Computed values

## trilithium niobate (space group Pmn2_1, No. 31)
r2SCAN results
highest polar longitudinal frequency: 867 cm-1

## LaAg5F8 (space group I-4m2), holes
r2SCAN+SOC results
remark: The undoped crystal's own electrons and holes change the coefficient by 10 μV/K or more up to 10¹⁹ per cm³ at 900 K, and the second set's often at heavier doping and lower temperature too. Those values hang on the gap, and on giving electrons and holes the same relaxation time. r2SCAN usually makes a gap too narrow. HSE06 gives these bands a gap of 2.62 eV; The holes are so heavy that they may hop rather than move in bands, which the calculation assumes
Seebeck coefficient at 900 K (doping 1e+18 per cm³): 42 μV/K
Seebeck coefficient at 900 K (doping 1e+19 per cm³): 618 μV/K
Seebeck coefficient at 900 K (doping 1e+20 per cm³): 434 μV/K
Seebeck coefficient at 900 K (doping 1e+21 per cm³): 235 μV/K

## ZnNi2O4 (space group I4_1/a, No. 88)
r2SCAN+U results
formation energy: -1.22 eV/atom

## Ag3PSe4 (space group Pmn2_1, No. 31)
HSE06+SOC results
undoped Seebeck coefficient (a, 900 K): -426 μV/K
undoped Seebeck coefficient (b, 900 K): -741 μV/K
undoped Seebeck coefficient (c, 900 K): -575 μV/K

## magnesium metaniobate (space group P-31m, No. 162)
G0W0+BSE results
binding energy of the lowest direct exciton: 0.940 eV
energy of the lowest bright exciton: 4.137 eV
refractive index at 589 nm with excitons: 2.312

## Sr2Li2HfSe5 (space group C2/m, No. 12), (001) plane strained biaxially by -1.5%
r2SCAN results
computed smallest direct gap: 1.293 eV

## Pu2O2BrCl (space group P4mm, No. 99)
r2SCAN+rVV10 shifted to the HSE06 gap results
refractive index at 589 nm (across c): 2.22
refractive index at 589 nm (along c): 2.20

## Ca2Ag3Al5 (space group P-4m2, No. 115)
r2SCAN results
unscreened plasma energy of free electrons: 5.22 eV
least unscreened plasma energy over polarisations: 3.95 eV
lowest plasmon: 11.73 eV
plasmonic quality −ε1/ε2 at 633 nm: 0.24
sunlight absorbed by an opaque piece: 34 %
daylight through a 10 nm film: 19 %

## cubic BaVO3
r2SCAN+U results
states at the Fermi level per eV per atom of its element (Ba 5d): 0.029
states at the Fermi level per eV per atom of its element (V 3d): 1.04
states at the Fermi level per eV per atom of its element (O 2p): 0.13

## SrCoSi2 (space group R-3m, No. 166)
r2SCAN+SOC results
magnetic anisotropy constant: -0.32 MJ/m³
spin magnetisation: 0.14 T

## SrZn2AlSi (space group I4mm), (100) surface, 8.5 Å film
r2SCAN results
density of states within about 0.2 eV of the Fermi level: 0.382 states/eV per atom

## YCuS2 (space group Pnma, No. 62), point defect Cu_{Y}
HSE06 results
remark: further charges may be stable
transition level above valence band (-1/-2): 0.71 eV
transition level below conduction band (-1/-2): 1.95 eV

## Au(001)/KBr(001)
r2SCAN+rVV10 with HSE06 band edges results
electron barrier: 2.93 eV

## Ba3CaPt (space group P41)
r2SCAN results
resistivity times mean free path along worst axis: 87.8 ×10⁻¹⁶ Ω m²

## Fm-3m RbF(100) on Pca21 CoAsS(010)
r2SCAN+rVV10 results
work of separation: 0.240 J/m²
shortest distance across: 3.44 Å
interface dipole: -0.309 eV

## δ-yttrium(II) hydride
r2SCAN results
electron-phonon coupling constant λ: 0.307
electrons' mean free path at 300 K: 9.386 nm

## Rb3Ba2NpSe6 (space group C2/m)
r2SCAN+rVV10 results
electron mass (along b): 3.5 m_e
electron mass (at 18° from a): 9.7 m_e
electron mass (at 18° from the normal to the ab plane): 18 m_e

## Cu2HfSe3 (space group C2/m, No. 12)
r2SCAN+SOC results
r2SCAN gap with the coupling: 0.70 eV

## Ta2NbIn (space group P4/mmm, No. 123)
r2SCAN results
absorption of a small sphere in water (400 to 700 nm): 11 μm²/μm³
absorption of a small sphere in water (700 to 1350 nm): 3.9 μm²/μm³

## B2 MnZn
r2SCAN results
log moment slope with log volume: 0.54
hydrostatic bulk modulus: 93.2 GPa

## Ni2CuIn4 (space group R-3m, No. 166)
AM05 results
density of states within about 0.2 eV of the Fermi level: 0.521 states/eV per atom

## Mn8N (space group I4/mmm, No. 139)
r2SCAN results
states at the Fermi level: 0.61 per eV per atom

## WPd6Cu (space group P4/mmm, No. 123)
r2SCAN results
field gradient Vzz (W): -6.89 ×10²¹ V/m²
field gradient's asymmetry (W): 0.00
field gradient Vzz (Cu): 0.79 ×10²¹ V/m²
field gradient's asymmetry (Cu): 0.00
quadrupole coupling size (Cu): 4.20 MHz
highest NQR line (Cu): 2.10 MHz

## Fe3Ti(PO4)6 (space group R3, No. 146)
r2SCAN+U results
density: 2.77 g/cm³